Computed values

Crystal; Space group; Case; Functional; Remark; Result; experiment
Au3In4; C2/m; -; r2SCAN; -; volume 23 Å3/atom; -
Ir2Si3Te3(2-1-13) surface; R-3; -; r2SCAN+D4; -; surface energy γ 1.2 J/m2; -
TaRuNi4; F-43m; -; PBEsol; -; lowest optical phonon frequency at Γ (imaginary shown as negative) 108.6 cm^-1; -
2H-YCuO2; P6_3/mmc; -; r2SCAN; -; "energy above the hull (EAH) 20 meV/atom; cohesive energy E_c 6.02 eV per atom; density 5.00 g/cm³"; -
Cu2HgSiS4; Pmn21; self-trapped electron; r2SCAN; no self-trapped carrier was found; E_trap 0.00 eV; -
Mg2BeN2; I4/mmm; -; derived from AFQMC on cohesion (with the RPA's size correction); -; correlation energy contribution to cohesion 1.64 eV per atom; -
EuGa2(SeO3)4; P2/m; -; r2SCAN; -; "energy above the hull (EAH) 15 meV/atom; cohesive energy E_c 4.20 eV per atom; density 5.01 g/cm³"; -
ordered Cd0.5Zn0.5S; P-4m2; +1.6% strain applied along the [001] axis; MS1; -; "strain energy 1.026 meV/atom; uniaxial normal stress (compression negative) 1.008 GPa"; -
ZrTi2Al3; Cmmm; -; r2SCAN; -; "C44 113 GPa; C55 112 GPa; C66 62.8 GPa"; -
Ca4IrO6; R-3c; Bi dopant on an Ir site, substituted fraction x = 1/4; r2SCAN; -; "calculated largest spacing between adjacent energy levels near the Fermi level 1.834 eV; calculated occupied-unoccupied gap 0.000 eV"; -
TaMo5; Cmmm; biaxial ε_∥ = -1%, (001) plane; PBEsol; -; lowest optical phonon frequency at Γ (imaginary shown as negative) 162.5 cm^-1; -
RhIr2Zn3Ga3; P-62m; -; r2SCAN; -; "abs(C_Q) for Ga 35.1 MHz; highest-frequency Ga NQR line 18.8 MHz"; -
A15 Cr3Pt; -; -; LDA; doubtful: it includes the strain energy of another functional's geometry; ΔH_f 0.0 eV per atom; -
BaAg2GaSn; P4/nmm; -; r2SCAN; -; "EFG V_zz (Ba) 0.00 ×10²¹ V/m²; EFG V_zz (Ga) -2.28 ×10²¹ V/m²; electric field gradient asymmetry η at the gallium nucleus 0.00; abs(C_Q) for Ga 9.41 MHz; highest-frequency Ga NQR line 4.71 MHz; EFG V_zz (Sn) -18.7 ×10²¹ V/m²"; -
BiCuSnTe3; P2_1/m; -; r2SCAN+rVV10; -; "C44 6.5 GPa; C55 12.0 GPa; C66 38.1 GPa; C15 2.7 GPa; C25 1.0 GPa; C35 4.1 GPa"; -
ReSi (rhenium monosilicide); P2_13; -; r2SCAN; -; "rigidity modulus 99.3 GPa; E-modulus 265 GPa; Poisson coefficient 0.33; density 13.1 g/cm³; B 266 GPa; universal anisotropy index A^U 2.0"; density = 13.08 g/cm³ (cubic)
ZnYPd2; P4/mmm; -; r2SCAN; -; "basal-plane resistivity scaling figure of merit (ρ_0λ) 12.67 10⁻¹⁶ Ω m²; c-axis resistivity–mean free path product 11.46 10⁻¹⁶ Ω m²"; -
CaCTeO5(010) surface; Pbca; O termination above Ca, from the bulk band edges; HSE06; -; surface IP 7.5 eV; -
BaPd; Pnma; -; PBEsol; -; ΔH_f -0.5 eV per atom; -
NbCo2Ru; P4/mmm; -; r2SCAN; -; "unscreened plasma frequency 5.33 eV; root mean square (RMS) electron velocity on the Fermi surface 5.09 ×10⁵ m/s; ρ_0 × λ 9.29 ×10⁻¹⁶ Ω m²; minimum plasma frequency 4.65 eV; ħω_p (max) 5.63 eV; product of resistivity and electron mean free path along the most favourable axis 8.22 ×10⁻¹⁶ Ω m²"; -
zinc-blende gallium mononitride; F-43m; -; PET-OMAD-S (machine-learned potential); -; ΔH_f -0.6 eV per atom; GaN (P63mc): formation enthalpy = -37.7 kcal/mol, or -0.817 eV/atom (N2 equilibrium pressure)
ordered Sn0.5Ge0.5Te; Pm; electrons; r2SCAN with spin–orbit coupling; The undoped crystal's own electrons and holes change the coefficient by 10 μV/K or more up to 10¹⁸ per cm³ at 300 K, up to 10¹⁹ at 600 K and up to 10²⁰ at 900 K, and the second set's often at heavier doping and lower temperature too. Those values, of which some even have their sign reversed, hang on the gap, and on giving electrons and holes the same relaxation time. r2SCAN usually makes a gap too narrow. HSE06 gives these bands a gap of 0.16 eV; "maximum power factor divided by relaxation time at 300 K 18 ×10¹⁰ W/(m K² s); maximum power factor divided by relaxation time at 600 K 71 ×10¹⁰ W/(m K² s); maximum power factor divided by relaxation time at 900 K 150 ×10¹⁰ W/(m K² s)"; -
SrLa2O4; Pnma; -; r2SCAN; -; "strontium phonon band centre 121 cm^-1; lanthanum phonon band centre 138 cm^-1; oxygen phonon band centre 309 cm^-1"; -
La5MgRe3O16(001) surface; P-1; half a layer of La termination above O, from the bulk band edges; HSE06; -; surface IP 4.9 eV; -
Na3MnTi2Se6; P-1; -; r2SCAN; -; "site-projected magnetic moment of Mn 4.35 μ_B; site-projected magnetic moment of Ti 0.55 μ_B"; -
FeRu3Ga12; Amm2; +2.4% biaxial strain in the (001) plane; GW (G₀W₀@r2SCAN); -; calculated band gap 0.5 eV; -
Al2O3-ZnO-SiO2 glass (39.9 mol% Al2O3 and 8.4 mol% SiO2, balance ZnO); -; -; r2SCAN+rVV10; "a learned potential made the glass; this method failed its lab check; its conductivities tend to be low"; "Allen-Feldman thermal conductivity at 100 K 0.444 W/(m K); Allen-Feldman thermal conductivity at 150 K 0.643 W/(m K); Allen-Feldman thermal conductivity at 200 K 0.791 W/(m K); Allen-Feldman thermal conductivity at 250 K 0.898 W/(m K); Allen-Feldman thermal conductivity at 400 K 1.08 W/(m K); Allen-Feldman thermal conductivity at 500 K 1.13 W/(m K)"; -
La3FeAl3Si2; P-62m; (10-10) surface, 12.2 Å film; LDA; doubtful: it includes the strain energy of another functional's geometry; surface energy γ 1.2 J/m2; -
Rb2Mn(SeO4)2·6H2O; P21/c; -; r2SCAN+U; -; "abs(C_Q) for Mn 23.0 MHz; highest-frequency Mn NQR line 6.71 MHz; EFG V_zz (Se) -1.56 ×10²¹ V/m²; electric field gradient asymmetry η at the selenium nucleus 0.65"; -
CaSe(100) [Fm-3m] covered by NbN(100) [Fm-3m]; -; -; r2SCAN+rVV10; this method failed a lab check: work of separation; interface separation energy 0.845 J/m2; -
C14H8N6Ni2; C2/c; -; HSE06; -; calculated minimum direct band gap 3.90 eV; -
Sn3Ge2Si7; P3m1; -; HISS; -; "calculated largest spacing between adjacent energy levels near the Fermi level 0.992 eV; calculated occupied-unoccupied gap 0.992 eV"; -